Computed values

CMoN2Nb2 (#156) by PBE -> unit cell volume 64.76 Å³, number of atoms in the cell 6
CsGaSBr2 (Pna21) by PBEsol -> unit cell volume 688.0 Å³, number of formula units Z 4
Pb4S3Se2Zn (#107) by PBEsol -> unit cell volume 502.8 Å³, number of formula units Z 2, volume per atom 25.14 Å³
SSeZr (#12) by rVV10 -> unit cell volume (12 atoms) 304.5 Å³